Simulation summary

## orthorhombic Bi2O2Se [Immm, No. 71]
DFT-LDA results
cell volume V: 219.0 Å³
number of formula units Z: 2

## cubic LuZrRu2 [Fm-3m, No. 225]
DFT-LDA results
unit cell volume: 267.8 Å³
number of formula units Z: 4